Calculated properties

Within r²SCAN+rVV10, a-Ag0.21Ge0.09As0.23Se0.47 (remark: a learned potential made the glass) is found to have a density of 5.57 g/cm³. V2Ga in I4/mmm was studied in r2SCAN meta-GGA, where its density equals 6.81 g/cm³. HfNbMn4 in P6_3mc was studied in DFT (PBEsol), where its density equals 10.36 g/cm³, its E_compound − E_competing phases equals 6 meV atom⁻¹ and its density of states at the Fermi level equals 1.51 per eV per atom. Within r²SCAN+U, V12O29 in C2/m is found to have a density of 3.58 g/cm³, an E_compound − E_competing phases of 31 meV atom⁻¹ and a density of states at the Fermi level of 0.08 per eV per atom. Sr23InZr4O32 in Cmmm was studied in r²SCAN0, where its density equals 4.86 g/cm³ and its E_compound − E_competing phases equals 54 meV atom⁻¹. Within a learned potential, a-Si0.45Y0.39Al0.08Sc0.08O1.725 is found to have a density of 3.668 g/cm³, an atomic number density of 74.612 atoms/nm³ and a mean cationic coordination number of 5.212. Within DFT (PBEsol), Fe6AlGa in Pmmm (3 + 3 superlattice) is found to have a density of 7.893 g/cm³, an avg. NN distance r_NN of 2.448 Å, an a-axis lattice constant of 4.004 Å, a unit-cell parameter b of 5.664 Å, a c-axis lattice parameter of 12.02 Å and a Ga–neighbour distance averaged over the 8 closest atoms of 2.453 Å. a-Ge0.35As0.05Se0.6 was studied in r²SCAN+rVV10 (remark: a learned potential made the glass), where its density equals 4.31 g/cm³. Within r²SCAN+U, NaGdTiMoO6 in P21 is found to have a density of 6.04 g/cm³ and an E_compound − E_competing phases of 37 meV atom⁻¹. Within r2SCAN meta-GGA, LaMn2Ge2H in I4mm is found to have a density of 6.50 g/cm³, an E_compound − E_competing phases of 69 meV atom⁻¹, a cohesive energy per atom of 3.90 eV atom⁻¹ and a density of states at the Fermi level of 0.18 per eV per atom. Within r²SCAN+rVV10, Ti2V3P5 in Cmcm is found to have a density of 4.57 g/cm³, an E_compound − E_competing phases of 24 meV atom⁻¹, a cohesive energy per atom of 5.31 eV atom⁻¹ and a density of states at the Fermi level of 0.42 per eV per atom. a-Hf0.52Si0.33La0.15O1.925 was studied in r²SCAN+rVV10 (remark: a learned potential made the glass), where its density equals 6.631 g/cm³, its E equals 107.098 GPa, its mean cationic coordination number ⟨CN⟩ equals 5.649, its bond length (mean) equals 2.069 Å and its energy of formation equals -3.489 eV atom⁻¹. orthorhombic ZnSnN2 in Pna2_1 was studied in r2SCAN meta-GGA, where its density equals 6.54 g/cm³, its E_compound − E_competing phases equals -71 meV atom⁻¹ and its cohesive energy per atom equals 3.67 eV atom⁻¹. Within r2SCAN meta-GGA, CoTi2WN5 in C2/m is found to have a density of 7.24 g/cm³, a cohesive energy per atom of 6.05 eV atom⁻¹ and a density of states at the Fermi level of 0.17 per eV per atom. Within r²SCAN+U, CaZn2MnF8 in I-4 (remark: elastically unstable) is found to have a density of 4.34 g/cm³. Within r2SCAN meta-GGA, Sr15Ca in P4/mmm is found to have a density of 2.50 g/cm³. LiRhTe2 in P-3m1 was studied in r²SCAN+rVV10, where its density equals 7.08 g/cm³, its E_compound − E_competing phases equals 34 meV atom⁻¹, its cohesive energy per atom equals 3.80 eV atom⁻¹ and its density of states at the Fermi level equals 0.23 per eV per atom. Within r2SCAN meta-GGA, NaLi3Ag2BiSb in P-4m2 is found to have a density of 6.20 g/cm³, an E_compound − E_competing phases of 43 meV atom⁻¹, a cohesive energy per atom of 2.47 eV atom⁻¹ and a density of states at the Fermi level of 0.00 per eV per atom. Ba2Pd4InSn3 in P-4m2 was studied in r2SCAN meta-GGA, where its density equals 7.93 g/cm³. AgCdGaTe3 in I-42d was studied in r2SCAN meta-GGA, where its density equals 5.79 g/cm³, its E_compound − E_competing phases equals 10 meV atom⁻¹ and its cohesive energy per atom equals 2.67 eV atom⁻¹. Li5AuO4 in I-4 was studied in r2SCAN meta-GGA, where its density equals 5.09 g/cm³ and its cohesive energy per atom equals 3.88 eV atom⁻¹. Within r2SCAN meta-GGA, Na5Cr3O6 in R-3m is found to have a density of 3.50 g/cm³, an E_compound − E_competing phases of 61 meV atom⁻¹, a cohesive energy per atom of 4.25 eV atom⁻¹ and a density of states at the Fermi level of 0.05 per eV per atom. Within r²SCAN+rVV10, a-La0.54Al0.46O1.5 (remark: a learned potential made the glass) is found to have a density of 5.09 g/cm³. Within r2SCAN meta-GGA, Y4HfN5 in P-3m1 is found to have a density of 7.19 g/cm³, an E_compound − E_competing phases of 52 meV atom⁻¹, a cohesive energy per atom of 6.61 eV atom⁻¹ and a density of states at the Fermi level of 0.12 per eV per atom.